Computed values

With HSE06, we obtain for C₄H₂₄Cl₂N₈NiO₈S₄ in P1̄ (remark: another spin order may be lower) a magnetic moment of 2.00 μB per formula unit. Calculations on FePt₂Ni₂ in C2/m with LDA (remark: another spin order may be lower) yield a magnetic moment per formula unit of 4.26 μB. With r2SCAN+U, we obtain for CuBe3CoO5 in R3m a total magnetic moment of 0.00 μB per formula unit. Calculations on PdPt2Ni in Pmmm with PBEsol (remark: another spin order may be lower) yield a magnetic moment per formula unit of 1.71 μB. Calculations on Li2Co2GeO5 in P-1 with r2SCAN+U yield a magnetic moment per formula unit of 3.0 μB. Calculations on Li₃Pd₄Bi in I4/mmm with r²SCAN yield a net magnetic moment of 0.00 μB per formula unit. Calculations on SrLaScO₄ in Cmc2₁ with HSE06 yield a total spin moment per formula unit of 0.00 μB. With PBEsol, we obtain for ScHf₄N₄ in I4/m a net moment of 0.00 μB/formula unit. Calculations on Cs₂RbNp₂O₇ in P1̄ with r2SCAN+U yield a net magnetic moment of 0.00 μB per formula unit. Calculations on SnBi₈Se in R3̄m with r2SCAN+rVV10 yield a magnetic moment per formula unit of 0.00 μB. With r²SCAN, we obtain for CuZnP in P6₃mc a magnetic moment per formula unit of 0.00 μB. With r²SCAN, we obtain for KNi2Sn5As3 in R3m a total magnetic moment of 0.00 μB per formula unit. With r2SCAN+rVV10, we obtain for Tb4CoFeAlCrO12 in P-1 (remark: 4f moments left out) a magnetic moment of 2.0 μB/formula unit. With r2SCAN+U+rVV10, we obtain for MnGa₂I₈ in C2/m a total magnetic moment per formula unit of 0.00 μB. Calculations on Gd₃Mg₃CuIn₂ in P6̄2m with r²SCAN yield a magnetic moment of 0.00 μB/formula unit. With LDA, we obtain for TaIrCoNi in Pmmm a total magnetic moment per formula unit of 0.38 μB. Calculations on CaLuIr₄B₄ in F222 with r²SCAN yield a net magnetic moment of 0.00 μB per formula unit. Calculations on Na2PdH4 in I4/mmm with r²SCAN yield a total magnetic moment per formula unit of 0.00 μB. Calculations on LiSmS₂ in R3̄m with LDA+U (remark: other calculations of this phase find no net moment) yield a magnetic moment of 5.04 μB per formula unit. Calculations on CuBe₄O₄F in R3̄m with r2SCAN+U yield a magnetic moment of 0.00 μB/formula unit. With r²SCAN, we obtain for Al₄Nb₃O₁₃F in P3 a net moment per formula unit of 0.00 μB. With PBEsol, we obtain for Nb2TiCrN4 in P2/m a magnetic moment of 0.00 μB/formula unit. With r²SCAN, we obtain for Np₃Ni₄Ge₄ in Immm (remark: the magnetic order is undecided) a magnetic moment of 11.68 μB/formula unit. With PBEsol, we obtain for CoAg in P6̄m2 (remark: another spin order may be lower) a magnetic moment of 1.73 μB per formula unit. With optB86b-vdW, we obtain for FeCo2NiB2 in Fmm2 (remark: another spin order may be lower) a net magnetic moment of 3.75 μB per formula unit. Calculations on Sr3PtO6 in R-3 with r²SCAN yield a total magnetic moment of 2.0 μB/formula unit. With r²SCAN, we obtain for DyRh₄Pb in P6₃mc (remark: 4f moments left out) a total magnetization per formula unit of 0.00 Bohr magnetons. Calculations on Sc2MoO6 in P2/c with r²SCAN yield a magnetic moment per formula unit of 0.00 μB. Calculations on GdCuPb in P6₃/mmc with PBEsol (remark: other calculations of this phase find no net moment) yield a total magnetization per formula unit of 7.09 Bohr magnetons. Calculations on Co2Cu4Al in Cm with r²SCAN (remark: another spin order may be lower) yield a total spin moment of 3.40 μB per formula unit. Calculations on RuPtCoAl₃ in P4mm with BLYP yield a total spin moment of 0.26 μB/formula unit. With r²SCAN, we obtain for Ti₂RhH₂ in I4/mmm (remark: the magnetic order is undecided) a magnetic moment per formula unit of 0.64 μB.